At the RPBE level, MgHgO2 in P3m1 shows a unit-cell volume of 62.13 Å³, a number of atoms in the cell of 4 and a volume per atom of 15.53 Å³.

At the PET-OMAD-S (machine-learned potential) level, PtSeTe in P3m1 shows a unit-cell volume (Z = 1) of 65.92 Å³ and a volume per atom of 21.97 Å³.

At the rVV10+SOC level, ordered Zn0.5Cd0.5Se in P-4m2 shows a unit-cell volume (8 atoms) of 213.5 Å³.

According to r²SCAN, Ag3Co4O8 in R-3m has a unit-cell volume (hexagonal axes, Z = 3) of 472.9 Å³ and a volume per atom of 10.51 Å³.

According to SevenNet-0 (machine-learned potential), HfTi5Ga6 in Immm has a unit-cell volume (Z = 2) of 387.7 Å³ and a volume per atom of 16.15 Å³.

According to MS2, half-Heusler ScNiSb has a unit-cell volume of 220.7 Å³ and a number of formula units Z of 4.

According to r²SCAN+U, Ba4YMo3O12 in Immm has a unit-cell volume of 570.8 Å³ and a number of atoms in the cell of 40.

At the r²SCAN+U level, Cu3VO6 in Cmc21 shows a unit-cell volume of 501.6 Å³ and a number of atoms in the cell of 40.

According to r²SCAN, Y2ScInN4 in I-4m2 has a unit-cell volume (16 atoms) of 215.0 Å³.

According to r²SCAN, KLiMgTe2 in P3m1 has a unit-cell volume (Z = 1) of 157.9 Å³.

At the MACE-MPA-0 (machine-learned potential) level, Hf2PdAu3 in P4mm shows a unit-cell volume (6 atoms) of 109.5 Å³.

At the BLYP+D3(BJ) level, antifluorite Mg2Si shows a unit-cell volume (Z = 4) of 243.7 Å³.

According to r²SCAN, L21 Co2FeGe has a unit-cell volume (16 atoms) of 185.4 Å³.

At the r²SCAN level, La2ScInN4 in P4/mmm shows a unit-cell volume of 126.0 Å³ and a number of atoms in the cell of 8.

According to r²SCAN, Mg2PCl in P-6m2 has a unit-cell volume of 89.93 Å³ and a number of formula units Z of 1.

At the r²SCAN+U level, Rh2O3(II)-type Fe2O3 shows a unit-cell volume (20 atoms) of 197.2 Å³.